Ta2Ru3Sn2 (space group R3m, #160)
functional: r²SCAN shifted to the HSE06 gap
theoretical absorption onset relative to the band gap: 0.66 eV
direct absorption edge (α = 10 μm⁻¹): 1.80 eV
coefficient of direct absorption for 589 nm light: 42 per μm
photovoltaic efficiency limit of a 0.5 μm film from direct optical transitions: 14.7 %

CaMg2Au4Zn (space group R-3m, #166)
functional: DFT-r2SCAN
Bader volume averaged over Ca sites: 13.8 Å³
Bader volume averaged over Mg sites: 6.1 Å³
Bader volume averaged over Au sites: 28.9 Å³
Bader volume averaged over Zn sites: 12.2 Å³

1T-NbS2, Bi-on-S substitution (BiS), 1/18 substitution
functional: DFT (LDA)
remark: doubtful: it includes the strain energy of another functional's geometry
substitutional energy: 1.95 eV

PbNdO (space group P4/nmm, #129)
functional: vdW-DF-cx
cell volume per atom: 22.4 Å3/atom